Computed values

Cu2 Ge1 Mg1 Se4 in I-42m, no. 121, Cu interstitial migration, ion charge: 1, path: the easiest that leads in all three directions / r2SCAN on a learned potential's paths / activation energy for migration in all three dimensions: 0.39 eV
PbZrO3 in Amm2, Pb migration by the vacancy mechanism, charge: 2, path: the easiest that leads in all three directions / r2SCAN on a learned potential's paths / activation energy for migration in all three dimensions: 3.13 eV